First-principles data

A dilute Sb dopant in CrB-type YGe was studied in r2SCAN (remark: it replaces Ge; with a chemical potential of -0.73 eV for the replaced atom), where its solution energy relative to the elemental solute equals -0.62 eV. Within r2SCAN, a dilute Al dopant in TiRu$_{3}$O$_{8}$ in Immm (remark: it replaces Ti; with a chemical potential of -7.78 eV for the replaced atom) is found to have a solution energy relative to the elemental solute of -6.45 eV. A dilute S dopant in CrB-type MnB was studied in r2SCAN (remark: it replaces B; with a chemical potential of -0.92 eV for the replaced atom), where its solution energy relative to the elemental solute equals 1.57 eV. Within r2SCAN, a dilute Co dopant in CrNb$_{4}$S$_{8}$ in P6$_{3}$/mmc (remark: it replaces Cr; with a chemical potential of -2.48 eV for the replaced atom) is found to have a solution energy relative to the elemental solute of -1.12 eV. Within r2SCAN, a dilute Si solute in Pt5Se4 in P21/c (remark: it replaces Se; with a chemical potential of -0.84 eV for the replaced atom) is found to have a solution energy relative to the elemental solute of -0.86 eV. Within r2SCAN, a dilute Si solute in δ-AuSn in P63/mmc (remark: it replaces Sn; with a chemical potential of -0.26 eV for the replaced atom) is found to have a solution energy relative to the elemental solute of 0.65 eV. A dilute In dopant in Cr$_{5}$Ge$_{3}$ in I4/mcm was studied in r2SCAN (remark: it replaces Ge; with a chemical potential of -0.03 eV for the replaced atom), where its solution energy relative to the elemental solute equals 0.65 eV. Within r2SCAN, a dilute B solute on Ge's site in Fe6Ge5 in C2/m (remark: with a chemical potential of 0.0 eV for the replaced atom) is found to have a solution energy relative to the elemental solute of 0.47 eV. A dilute P dopant in MnCoGe in P3m1 was studied in r2SCAN (remark: it replaces Ge; with a chemical potential of 0.0 eV for the replaced atom), where its solution energy relative to the elemental solute equals -0.92 eV.